Simulation summary

Q: What does DFT-r2SCAN give for Ni3AgO (space group Pm-3m)?
A: The magnetic moment is 0.0 μB/atom.

Q: What does AM05 give for rutile VO2 (space group P42/mnm)?
A: The magnetic moment is 0.3 μB/atom.